Calculated properties

Formula  Space group  Functional  Result
silver palladium sulfide AgPd₂S₄  Fd3̄m  r2SCAN  spectral position of the reflectivity minimum 490 nm; reflectance at the local minimum of the reflection spectrum 43 %
W4BeB3  Pmm2  r2SCAN  minimum B–B interatomic distance 1.88 Å; shortest Be–B bond length 1.92 Å; shortest W–B bond length 2.34 Å; shortest W–Be bond length 2.34 Å